Within r2SCAN, CaPd3Sc2 (space group P4/mmm, tetragonal) is found to have a plasma energy (a) of 5.7 eV and a plasma energy (c) of 5.4 eV.
the a-Hf0.8Y0.2O1.63N0.18/GaN heterojunction was studied in r2SCAN (remark: a learned potential made the glass), where its insulator density equals 8.35 g/cm³ and its insulator's optical permittivity equals 4.35.